PaOBr [C2/m] by r2SCAN+rVV10 → conduction-band mass along the layers 2.4 m₀, m_e* (DOS) 6.4 m₀, conduction band effective density of states N_c at 300 K 4.1e+20 cm⁻³, energy of the next same-spin conduction band above the lowest conduction band 0.02 eV, hole effective mass m_h* 13 m₀, in-plane effective mass of holes 9.0 m₀
Na2GeO2(OH)2·5H2O [P2_1] by r2SCAN+rVV10 → conduction-band mass along the layers 0.55 m₀, m_e* (DOS) 0.54 m₀, conduction band effective density of states N_c at 300 K 9.8e+18 cm⁻³, energy separation between the two lowest conduction bands 1.56 eV, hole effective mass m_h* 16 m₀, in-plane effective mass of holes 25 m₀
ZrSe2S [P2_1/m] by r2SCAN+rVV10 → conduction-band mass along the layers 0.23 m₀, m_e* (DOS) 1.2 m₀, conduction band effective density of states N_c at 300 K 3.1e+19 cm⁻³, energy separation between the two lowest conduction bands 0.14 eV, hole effective mass m_h* 1.4 m₀, in-plane effective mass of holes 0.97 m₀
PbGa2I2Br2 [C2/m] by r2SCAN+rVV10 → conduction-band mass along the layers 0.41 m₀, m_e* (DOS) 0.61 m₀, conduction band effective density of states N_c at 300 K 1.2e+19 cm⁻³, energy separation between the two lowest conduction bands 0.60 eV, hole effective mass m_h* 0.88 m₀, in-plane effective mass of holes 0.94 m₀
C10H8CuN2O6V2 [P-1] by r2SCAN+rVV10 → conduction-band mass along the layers 21 m₀, m_e* (DOS) 7.4 m₀, conduction band effective density of states N_c at 300 K 5.1e+20 cm⁻³, energy of the next same-spin conduction band above the lowest conduction band 0.01 eV, spin splitting between the conduction band edges 0.85 eV, density-of-states mass m_d* for holes 13 m₀
Pb2MgBr6 [C2/m] by r2SCAN+rVV10 → conduction-band mass along the layers 0.52 m₀, m_e* (DOS) 0.79 m₀, conduction band effective density of states N_c at 300 K 1.8e+19 cm⁻³, energy separation between the two lowest conduction bands 0.55 eV, hole effective mass m_h* 0.99 m₀, in-plane effective mass of holes 0.95 m₀
Cu2MnBr8 [P-1] by r2SCAN+U+rVV10 → conduction-band mass along the layers 2.6 m₀, m_e* (DOS) 3.4 m₀, conduction band effective density of states N_c at 300 K 1.6e+20 cm⁻³, energy of the next same-spin conduction band above the lowest conduction band 0.08 eV, hole effective mass m_h* 2.7 m₀, in-plane effective mass of holes 2.0 m₀
NH4TiOF3 [Pma2] by r2SCAN+rVV10 → conduction-band mass along the layers 1.4 m₀, m_e* (DOS) 4.8 m₀, conduction band effective density of states N_c at 300 K 2.6e+20 cm⁻³, energy separation between the two lowest conduction bands 0.22 eV, hole effective mass m_h* 2.2 m₀, in-plane effective mass of holes 1.4 m₀
AgBi2Cl8 [P-1] by r2SCAN+rVV10 → conduction-band mass along the layers 18 m₀, m_e* (DOS) 11 m₀, conduction band effective density of states N_c at 300 K 9.1e+20 cm⁻³, energy of the next same-spin conduction band above the lowest conduction band 2.53 eV, hole effective mass m_h* 12 m₀, in-plane effective mass of holes 22 m₀
HfGeBr6 [C2/m] by r2SCAN+rVV10 → conduction-band mass along the layers 0.54 m₀, m_e* (DOS) 3.3 m₀, conduction band effective density of states N_c at 300 K 1.5e+20 cm⁻³, energy separation between the two lowest conduction bands 0.05 eV, hole effective mass m_h* 0.53 m₀, in-plane effective mass of holes 0.37 m₀
KC6HO4Cl2·2H2O [P21/c] by r2SCAN+rVV10 → conduction-band mass along the layers 1.8 m₀, m_e* (DOS) 8.5 m₀, conduction band effective density of states N_c at 300 K 6.2e+20 cm⁻³, energy separation between the two lowest conduction bands 0.00 eV, hole effective mass m_h* 5.1 m₀, in-plane effective mass of holes 3.6 m₀
MgHfSe3 [Cmc2_1] by r2SCAN+rVV10 → conduction-band mass along the layers 0.59 m₀, m_e* (DOS) 2.9 m₀, conduction band effective density of states N_c at 300 K 1.3e+20 cm⁻³, energy separation between the two lowest conduction bands 0.13 eV, hole effective mass m_h* 0.76 m₀, in-plane effective mass of holes 1.1 m₀